When N in place of Si at the interface of Sc3Si5(11-20) on Si(001) (1.12×10¹⁴ per cm²) is calculated with HSE06 (remark: another sort of site lies lower; an idealized interface; the same calculation in r2SCAN failed its lab check), the interface segregation energy with respect to a bulk-like site in Sc₃Si₅ is -0.16 eV.
When Si(111)/IrSi(001) heterointerface with P atoms occupying Si sites (1.3×10¹⁴ per cm²) is calculated with HSE06 (remark: the contact is strongly strained; the reference site may not be converged; an idealized interface; the same calculation in r2SCAN failed its lab check), the segregation energy from bulk Si is -0.86 eV, the interface segregation energy with respect to a bulk-like site in IrSi is -0.65 eV and the partition energy ΔE_part (IrSi − Si) is -0.21 eV.
When Si→Se substitution at the NiSi(001)/Si(001) junction interface (1.12×10¹⁴ per cm²) is calculated with HSE06 (remark: a nearly equal site gives another shift; the contact is strongly strained; the reference site may not be converged; an idealized interface; the same calculation in r2SCAN failed its lab check), the segregation energy from bulk Si is -2.13 eV, the interface segregation energy with respect to a bulk-like site in NiSi is -1.88 eV and the partition energy ΔE_part (NiSi − Si) is -0.25 eV.
We ran r2SCAN on Si→P substitution at the TiN(001)/Si(001) junction interface (1.35×10¹⁴ per cm²) (remark: the reference site may not be converged; an idealized interface; this method failed its lab check) and found that its segregation energy from bulk Si is -1.46 eV.